Calculated properties

- MgZn3Te4 (space group P-43m): PET-OMat-S (machine-learned potential) highest zone-centre vibration of the computed cell 263.7 cm⁻¹